tetragonal Sc5Mg2Rh2Pt (P4/mbm)
functional: r2SCAN meta-GGA
hyperbolic spectral bandwidth Δ(ħω): 0.00 eV
interband ε_2 averaged over 800–2500 nm: 39